DFT results

| Crystal | Symmetry | System | Method | Remark | Result |
|---|---|---|---|---|---|
| CeCu4Hg | F-43m | - | r2SCAN | - | avg. Bader charge (Ce) 1.45 e; avg. Bader charge (Cu) -0.21 e; avg. Bader charge (Hg) -0.59 e |
| Ba5P2O2 | Ima2 | V_P center | r2SCAN+rVV10 with HSE06 band edges | further charges may be stable | ZPL energy for hole capture by the +1 charge state 0.95 eV; Franck-Condon shift d_FC for capture of a hole by a center of charge +1 0.36 eV; ⟨ħω⟩ (h⁺ capture, initial q = +1) 25 meV; lower-bound Huang-Rhys factor for capture of a hole by the defect with charge +1 14.7; classical hole capture barrier from the configuration coordinate diagram (initial charge +1) 0.24 eV; E_em (radiative h⁺ capture, initial charge +1) 0.59 eV |